monoclinic Cu3Ag2Zn4 (C2/m) was studied in DFT-r2SCAN, where its unit cell volume (18 atoms) equals 247.5 Å³.